DFT results

| Crystal | Symmetry | Method | Result |
|---|---|---|---|
| Ti2RuSi | Cm | r2SCAN | volume of the unit cell 1880 Å³; number of atoms in the cell 128; volume per atom 14.69 Å³ |
| K3S3Si | C2/m, #12 | r2SCAN | volume of the unit cell 769.7 Å³; number of atoms in the cell 28 |
| gallium antimonide | P63/mmc, #194 | PET-OMAD-S (machine-learned potential) | volume of the unit cell (4 atoms) 93.93 Å³ |
| SnVO2 (tin vanadium oxide) | C2/m, #12 | r2SCAN+U | volume of the conventional unit cell 109.0 Å³; number of atoms in the cell 8; volume per atom 13.63 Å³ |